Computed values

Compound; Space group; Theory; Remark; Result
cubic HgF2; -; HSEsol; -; "cell volume (Z = 4) 165.5 Å³; volume per atom 13.79 Å³"
Sb2SSeTe; C2/m; MACE-MPA-0+D3(BJ) (machine-learned potential); -; cell volume (20 atoms) 556.4 Å³
YCrO4; I41/amd; HSE06; -; "volume of the conventional unit cell 314.4 Å³; number of atoms in the cell 24; volume per atom 13.10 Å³"
Bi4 Rh4 S3 Se1; R3; PBEsol; -; "cell volume (hexagonal axes) 701.4 Å³; number of formula units Z 3"
Ag3Sn; P63/mmc; r2SCAN+rVV10; -; "conventional cell volume 147.8 Å³; number of formula units Z 2; volume per atom 18.47 Å³"
Br3 Cu2 Hg1 I1; P1; GFN1-xTB (tight binding); -; "unit cell volume 210.1 Å³; number of atoms in the cell 7"
Ca9 Cu1 Li1 Ni4 O32 Pb1 Si8; P1; r2SCAN; -; "conventional cell volume 707.3 Å³; number of formula units Z 1"
Cr1 Nb1 O4; I4_1md; PBE; -; "unit-cell volume 265.4 Å³; number of atoms in the cell 24"
As1 F2 N1; Cmc2_1; HSE06+D3; -; unit cell volume (Z = 4) 249.3 Å³
Bi1 Pd8 Zn2; C2/m; PET-OMat-S (machine-learned potential); -; "volume of the conventional unit cell 351.1 Å³; number of atoms in the cell 22"
Co1 Rh1 Ta1 Zn1; I-4m2; PET-OMat-S (machine-learned potential); -; "volume of the unit cell 111.6 Å³; number of atoms in the cell 8"
B4 Cr3 O12 Sr1; R32; r2SCAN+U; -; "cell volume V (hexagonal axes) 591.6 Å³; number of atoms in the cell 60; volume per atom 9.860 Å³"
Cu1 Pt1; P4/mmm; r2SCAN; -; "conventional cell volume (Z = 1) 26.95 Å³; volume per atom 13.47 Å³"
Ag3 B1 Se3; R-3c; SevenNet-0 (machine-learned potential); doubtful: it relaxed to a cell whose proportions differ from the given one's by over 8%; unit cell volume (hexagonal axes, Z = 12) 2060 Å³
Cs3Nb2AsSe11; Cc; r2SCAN; -; "cell volume V 2249 Å³; number of atoms in the cell 68"
Mn1 Pt1; P4/mmm; PBE+D3; -; volume of the unit cell (2 atoms) 28.32 Å³